First-principles data

When Cl3 Mo1 [P3̄1c] is calculated with r2SCAN+U+rVV10, the √⟨u_c²⟩ of Mo at 298 K is 0.121 Å, the 298 K rms displacement ⟨u_⊥c²⟩^(1/2) of molybdenum atoms is 0.108 Å, the √⟨u_c²⟩ of Cl at 298 K is 0.136 Å and the 298 K rms displacement ⟨u_⊥c²⟩^(1/2) of chlorine atoms is 0.130 Å.
When HfNb3Zn8 [P3m1] is calculated with r2SCAN, the K_0 is 144 GPa.